DFT results

| Compound | Symmetry | System | Functional | Remark | Result |
|---|---|---|---|---|---|
| RbBrF | I4/mmm, #139 | - | TPSS | - | mh* (harmonic average over directions) 2.346 m₀ |
| CsK4CuO2S | P4/mmm, #123 | - | GGA-PBEsol | doubtful | mh* (harmonic average over directions) 3.390 m₀ |
| LiScHf2O6 | R3, #146 | same cell size and shape as LiScPb2O6 | N12-SX | doubtful | mh* (harmonic average over directions) 3.081 m₀ |
| Li2SrNb2O7 | I4/mmm | - | WC | - | mh* (harmonic average over directions) 1.553 m₀ |
| Al2TeSSe | Cc, #9 | - | WC | - | mh* (harmonic average over directions) 0.612 m₀ |
| Na8SF6 | R-3, #148 | - | GGA-PBEsol | doubtful | mh* (harmonic average over directions) 8.004 m₀ |
| SrPdF6 | R-3m, #166 | - | N12 | doubtful | mh* (harmonic average over directions) 4.839 m₀ |
| C5H4F2OS2 | C2/c | - | rVV10 | doubtful | mh* (harmonic average over directions) 3.266 m₀ |
| tetragonal LiYO2 | - | - | r²SCAN | doubtful | mh* (harmonic average over directions) 0.943 m₀ |
| MgK2ZnH6 | Fm-3m, #225 | - | r2SCAN+D4 | - | mh* (harmonic average over directions) 0.500 m₀; Γ-point frequency of the computational cell's topmost phonon branch 1399 1/cm |
| Zn6Se5S | P31m | - | r²SCAN | - | mh* (harmonic average over directions) 0.361 m₀; Γ-point frequency of the computational cell's topmost phonon branch 298.8 1/cm; enthalpy of mixing ΔH_mix from the P63mc end members ZnS and ZnSe 3.306 meV per atom |
| Na2AlInH8 | Amm2, #38 | - | PBEsol+D3(BJ) | doubtful | mh* (harmonic average over directions) 1.320 m₀ |